Calculated properties

## cubic strontium chloride (SrCl2), at 1 GPa
GGA-PBEsol results
lowest optical phonon at the zone centre (negative if imaginary): 150.8 cm⁻¹
mean linear thermal expansion coefficient at 300 K: 19.85 10⁻⁶/K
mean Grüneisen parameter at 300 K: 1.730
heat capacity at constant pressure at 300 K: 73.95 J/(mol K)
entropy at 298.15 K: 110.91 J/(mol K)
expt.: SrCl2 (Fm-3m) at ambient pressure: linear thermal expansion coefficient 21 10⁻⁶/K (298 K), heat capacity 79.19 J/(mol K) (298 K), standard entropy 117.15 J/(mol K) (298 K)

## AlBP2 in P-4m2
PET-OMAD-S (machine-learned potential) results
lowest optical phonon at the zone centre (negative if imaginary): 168.3 cm⁻¹
mean linear thermal expansion coefficient at 300 K: 4.133 10⁻⁶/K
thermal expansion coefficient across the c axis at 300 K: 8.000 10⁻⁶/K
thermal expansion coefficient along the c axis at 300 K: -3.600 10⁻⁶/K
mean Grüneisen parameter at 300 K: 0.693
heat capacity at constant pressure at 300 K: 74.84 J/(mol K)